Q: What does MS1 give for AlCuAgLu (F-43m)?
A: The cell volume V (Z = 4) is 275.4 Å³.

Task: estimate the r2SCAN+rVV10 result for Ba3In2Sb4 (Pnnm).
Answer: cell volume V (Z = 2) 679.0 Å³

Task: estimate the rMS-RPBEl result for AgCaP (P63/mmc).
Answer: volume of the conventional unit cell (Z = 2) 129.1 Å³ and volume per atom 21.51 Å³

Task: estimate the r²SCAN result for CoFeLa2Ge2C (Cm).
Answer: volume of the conventional unit cell 263.2 Å³ and number of formula units Z 2

Task: estimate the PBE+U result for V2NaF7 (Cmmm).
Answer: volume of the unit cell 259.4 Å³, number of formula units Z 2 and volume per atom 12.97 Å³

Task: estimate the HSE result for Na2RbP (Fm-3m).
Answer: cell volume V (Z = 4) 397.4 Å³

Task: estimate the HSE06+D3 result for H2AlCl5 (P1).
Answer: unit-cell volume 204.8 Å³, number of formula units Z 1 and volume per atom 25.60 Å³

Q: What does r2SCAN+rVV10 give for GaCdTlS4 (I-4)?
A: The conventional cell volume (Z = 2) is 346.6 Å³.